DFT results

crystal & space group & method & result \\
\hline
Mn2Ni2N & Cmmm & MACE-MPA-0 (machine-learned potential) & unit-cell volume 109.8 Å³; number of formula units Z 2 \\
monoclinic AlGa & Pm, #6 & DFT-PBEsol & cell volume V 133.9 Å³; number of formula units Z 4 \\
zinc-blende GaSb & F-43m, #216 & DFT-PBEsol & volume of the conventional unit cell 228.4 Å³; number of formula units Z 4 \\
monoclinic Nb4TiZrN6 & C2, #5 & DFT-r2SCAN & unit cell volume 258.9 Å³; number of atoms in the cell 24 \\
α-MoGe2 & - & HSE12 & unit cell volume (12 atoms) 184.7 Å³; volume per atom 15.39 Å³ \\
monoclinic MoSnMg2Se6 & P21/m, #11 & r2SCAN+rVV10 & unit cell volume (Z = 4) 904.8 Å³ \\
CuNi2InSb & P3m1 & DFT-PBEsol & volume of the unit cell (5 atoms) 77.78 Å³ \\
tetragonal Ga4Pt3Cs & P4/mmm, #123 & DFT-r2SCAN & volume of the conventional unit cell (Z = 1) 184.2 Å³; volume per atom 23.02 Å³ \\